Task: estimate the SevenNet-l3i5 (machine-learned potential) result for BeZn2Hg2Te5 [P1].
Answer: unit-cell volume (Z = 1) 308.1 Å³